DFT results

r2SCAN gives C15 Ir2Ho a plasma energy of 2.5 eV, a root mean square Fermi speed of 0.29 ×10⁶ m/s, a states of both spins at Fermi level of 0.52 per eV per atom, an electron phonon coupling lambda of 0.36, a transport electron phonon coupling of 0.43 and a phonon energy below which half of the transport coupling lies of 11 meV.
r2SCAN predicts that CoNb4P (P4/mcc) has a plasma energy (a) of 2.3 eV and a plasma energy (c) of 2.5 eV.
r2SCAN predicts that TlPd5P (P4/mmm) has a plasma energy of 3.3 eV, a root mean square Fermi speed of 0.68 ×10⁶ m/s, a coupling weighted logarithmic mean phonon energy of 13 meV, a coupling weighted root mean square phonon energy of 18 meV, a lambda times mean square phonon energy of 43 meV² and a phonon energy below which half of lambda lies of 12 meV.
PBEsol + spin-orbit coupling gives Al6AuSr (P4/mmm) a plasma energy (a) of 4.4 eV and a plasma energy (c) of 3.6 eV.